When electron transport in orthorhombic Pd₂Ca₂Ge [#43] is calculated with HSE06 + SOC, the (S²σ/τ)_max at T = 300 K is 16 ×10¹⁰ W/(m K² s), the (S²σ/τ)_max at T = 600 K is 32 ×10¹⁰ W/(m K² s) and the (S²σ/τ)_max at T = 900 K is 27 ×10¹⁰ W/(m K² s).

We ran HSE06 + SOC on electron transport in monoclinic CH₃NH₃AsO₂·H₂O [#4] and found that its (S²σ/τ)_max at T = 300 K is 8.9 ×10¹⁰ W/(m K² s), its (S²σ/τ)_max at T = 600 K is 22 ×10¹⁰ W/(m K² s) and its (S²σ/τ)_max at T = 900 K is 30 ×10¹⁰ W/(m K² s).

When electron transport in C11b MoGe₂ is calculated with r2SCAN + SOC (remark: The undoped crystal's own electrons and holes change the coefficient by 10 μV/K or more up to 10²¹ per cm³ at 300 K, up to 10²¹ at 600 K and up to 10²¹ at 900 K, and the second set's often at heavier doping and lower temperature too. Those values hang on the overlap, and on giving electrons and holes the same relaxation time. HSE06 gives these bands no gap), the (S²σ/τ)_max at T = 300 K is 15 ×10¹⁰ W/(m K² s), the (S²σ/τ)_max at T = 600 K is 34 ×10¹⁰ W/(m K² s) and the (S²σ/τ)_max at T = 900 K is 49 ×10¹⁰ W/(m K² s).

We ran HSE06 + SOC on electron transport in monoclinic Bi₂Ge₂O₇ [#12] and found that its (S²σ/τ)_max at T = 300 K is 3.2 ×10¹⁰ W/(m K² s), its (S²σ/τ)_max at T = 600 K is 8.7 ×10¹⁰ W/(m K² s) and its (S²σ/τ)_max at T = 900 K is 15 ×10¹⁰ W/(m K² s).